DFT results

| Crystal | Space group | Method | Remark | Result |
|---|---|---|---|---|
| rock-salt CdO | - | r²SCAN | - | conventional cell volume 104.2 Å³; number of atoms in the cell 8 |
| ReMoW2S8 | P-6m2, #187 | GFN1-xTB (tight binding) | doubtful: it relaxed to a cell whose proportions differ from the given one's by over 8% | cell volume V 207.4 Å³; number of atoms in the cell 12 |
| Al2Mo3Nb3 | Pmm2, #25 | PBEsol | - | conventional cell volume 127.2 Å³; number of atoms in the cell 8 |
| Co5Cr | C2/m, #12 | r²SCAN | doubtful | cell volume V (12 atoms) 131.0 Å³ |
| 1T-NbSe2 | - | GFN1-xTB (tight binding) | - | conventional cell volume 51.95 Å³; number of formula units Z 1 |
| PdBaS2 | Cmcm, #63 | PBEsol | - | unit cell volume (Z = 4) 395.2 Å³ |
| hexagonal TiB2 | - | r²SCAN+rVV10 | - | unit cell volume 25.52 Å³; number of formula units Z 1 |
| SnInO4 | I-4m2 | optB88-vdW | - | volume of the unit cell (12 atoms) 184.5 Å³ |